Simulation summary

According to r2SCAN, Ti<sub>2</sub>ZrN<sub>4</sub> (Cmcm, orthorhombic) has a cell volume V (Z = 4) of 290.4 Å³. According to r2SCAN, NiDyGe<sub>3</sub> (Cmmm, orthorhombic) has a cell volume V of 354.8 Å³ and a number of formula units Z of 4. According to r2SCAN+D4, t-Te has a cell volume V (3 atoms) of 104.5 Å³ and a volume per atom of 34.85 Å³. At the r2SCAN+rVV10 level, KCsPo (P4/nmm, tetragonal) shows a cell volume V (6 atoms) of 294.6 Å³ and a volume per atom of 49.10 Å³. According to MACE-MPA-0 (machine-learned potential), SnMn<sub>3</sub> (P6<sub>3</sub>/mmc, hexagonal) has a cell volume V (Z = 2) of 111.2 Å³. According to r2SCAN+rVV10, BaPb<sub>2</sub>C<sub>2</sub>O<sub>6</sub>F<sub>2</sub> (R-3m, rhombohedral) has a cell volume V (hexagonal axes, Z = 3) of 532.0 Å³. At the PBE level, BeGeN<sub>2</sub> (Pna2<sub>1</sub>, orthorhombic) shows a cell volume V of 150.6 Å³ and a number of atoms in the cell of 16. According to r2SCAN, VTi<sub>3</sub>O<sub>8</sub> (Immm, orthorhombic) has a cell volume V (Z = 2) of 247.0 Å³ and a volume per atom of 10.29 Å³. According to r2SCAN, Co<sub>35</sub>NbY<sub>12</sub>B<sub>24</sub> (Cmmm, orthorhombic) has a cell volume V (144 atoms) of 1574 Å³. According to r2SCAN+rVV10, AlNaTe<sub>2</sub> (I-42d, tetragonal) has a cell volume V of 527.2 Å³ and a number of formula units Z of 4. At the vdW-DF level, Mg2Zn2SeTe3 (P-4m2) shows a cell volume V of 257.9 Å³, a number of atoms in the cell of 8 and a volume per atom of 32.24 Å³. At the r2SCAN level, CoPdGe2Si2 (R-3m) shows a cell volume V (hexagonal axes, Z = 3) of 272.9 Å³. At the MACE-MPA-0+D3(BJ) (machine-learned potential) level, wurtzite LiCl shows a cell volume V (Z = 2) of 80.69 Å³ and a volume per atom of 20.17 Å³. At the r2SCAN level, Au (Fm-3m) shows a cell volume V (4 atoms) of 70.26 Å³. At the r2SCAN level, Ag<sub>2</sub>Ba<sub>2</sub>O<sub>2</sub>Se (Immm, orthorhombic) shows a cell volume V of 305.0 Å³ and a number of formula units Z of 2. According to PET-OMAD-S (machine-learned potential), Nb<sub>4</sub>Sr<sub>5</sub>O<sub>15</sub> (P-3m1, trigonal) has a cell volume V of 315.4 Å³, a number of formula units Z of 1 and a volume per atom of 13.14 Å³. According to PET-MAD-S 1.6+D3(BJ) (machine-learned potential), AgLi<sub>2</sub>NaI<sub>4</sub> (Aem2, orthorhombic) has a cell volume V of 1108 Å³ and a number of atoms in the cell of 32. At the PBEsol level, Cu<sub>7</sub>Ti<sub>2</sub> (Fmmm, orthorhombic) shows a cell volume V (36 atoms) of 449.0 Å³. According to r2SCAN, TlTiSbO6 (P312) has a cell volume V (9 atoms) of 110.4 Å³. At the AM05 level, Ge<sub>3</sub>Si (R3m, rhombohedral) shows a cell volume V (hexagonal axes) of 268.0 Å³ and a number of formula units Z of 3. According to PET-OMat-S (machine-learned potential), GaNi<sub>2</sub>Ru (Fm-3m, cubic) has a cell volume V of 199.5 Å³ and a number of atoms in the cell of 16. According to r2SCAN, Ta<sub>5</sub>Te<sub>4</sub> (I4/m, tetragonal) (remark: doubtful: it relaxed to a cell whose proportions differ from the given one's by over 8%) has a cell volume V of 424.6 Å³, a number of formula units Z of 2 and a volume per atom of 23.59 Å³. At the HISS level, NiTi (P21/m) shows a cell volume V (4 atoms) of 53.11 Å³. At the LAK level, hexagonal close-packed Pd shows a cell volume V (2 atoms) of 32.86 Å³ and a volume per atom of 16.43 Å³. According to BEEF-vdW, GaAuNi<sub>2</sub> (Fm-3m, cubic) has a cell volume V of 219.4 Å³, a number of formula units Z of 4 and a volume per atom of 13.71 Å³. According to PBEsol, GaTi<sub>4</sub>C<sub>2</sub>As (P-6m2, hexagonal) has a cell volume V (Z = 1) of 105.1 Å³. According to r2SCAN-L, rutile SnO2 (P42/mnm) has a cell volume V of 73.47 Å³ and a number of atoms in the cell of 6. At the r2SCAN+U level, Na2Cr(CO3)(PO4) (P21/m) shows a cell volume V of 293.5 Å³, a number of formula units Z of 2 and a volume per atom of 12.23 Å³. According to r2SCAN, ScAlB<sub>2</sub>O<sub>6</sub> (R-3, rhombohedral) has a cell volume V (hexagonal axes) of 267.6 Å³ and a number of formula units Z of 3. At the PET-OMAD-S (machine-learned potential) level, Pd<sub>2</sub>Mg (Pnma, orthorhombic) shows a cell volume V (12 atoms) of 180.7 Å³ and a volume per atom of 15.06 Å³. According to r2SCAN+rVV10, Hg3HfSe2Cl6 (P21/c) has a cell volume V of 643.2 Å³ and a number of atoms in the cell of 24. At the HSE06 level, ZnVBaF<sub>6</sub> (P312, trigonal) shows a cell volume V of 144.3 Å³ and a number of formula units Z of 1.